| Crystal | Space group | System | Method | Remark | Result |
|---|---|---|---|---|---|
| PdZrHfMg | P4mm | - | PET-OMat-S (machine-learned potential) | - | single-crystal elastic constant C44 57.42 GPa; Poisson's ratio (Voigt–Reuss–Hill average) 0.302; isotropic aggregate VP 3.892 km s⁻¹; polycrystalline transverse sound velocity 2.071 km s⁻¹; Debye characteristic temperature from elastic data 252.9 K |
| ordered InBr0.6Cl0.4 | C2/m | - | r2SCAN+rVV10 | - | In 5s orbital occupancy per atom 1.8; occupied In 5s band centre relative to the VBM -3.01 eV; In 5p orbital occupancy per atom 0.9; Br 4p orbital occupancy per atom 5.3; occupied Br 4p band centre relative to the VBM -2.86 eV; Cl 3p orbital occupancy per atom 5.4 |
| Cu3PSe2S2 | Pmn21 | electrons | r2SCAN with spin–orbit coupling | The undoped crystal's own electrons and holes change the coefficient by 10 μV/K or more up to 10¹⁹ per cm³ at 900 K, and the second set's often at heavier doping and lower temperature too. Those values hang on the gap, and on giving electrons and holes the same relaxation time. r2SCAN usually makes a gap too narrow. HSE06 gives these bands a gap of 1.56 eV | Seebeck coefficient at 900 K and a carrier concentration of 1e+18 cm⁻³ -278 uV/K; Seebeck coefficient at 900 K and a carrier concentration of 1e+19 cm⁻³ -491 uV/K; Seebeck coefficient at 900 K and a carrier concentration of 1e+20 cm⁻³ -319 uV/K; Seebeck coefficient at 900 K and a carrier concentration of 1e+21 cm⁻³ -141 uV/K |
| Be2ZnTe3 | Cc | - | r2SCAN | - | C11 109 GPa; C12 32.6 GPa; C13 25.7 GPa; C22 110 GPa; C23 25.6 GPa; C33 114 GPa |